{"formula": "ordered Al1.5Ga0.5Se3", "sg": "Cm, No. 8", "xc": "DFT-PBEsol", "unit cell volume [Å³]": 545.9, "number of atoms in the cell": 20, "volume per atom [Å³]": 27.30}
{"formula": "MnSeI", "sg": "Pmmn", "xc": "DFT-r2SCAN", "unit cell volume (6 atoms) [Å³]": 178.8, "volume per atom [Å³]": 29.80}
{"formula": "IrCs2F5", "sg": "P4/mmm, No. 123", "xc": "PET-OMat-S (machine-learned potential)", "volume of the conventional unit cell (8 atoms) [Å³]": 185.5}
{"formula": "TiO2", "sg": "P6_3/mmc, No. 194", "xc": "DFT-r2SCAN", "unit cell volume (Z = 4) [Å³]": 292.2, "volume per atom [Å³]": 24.35}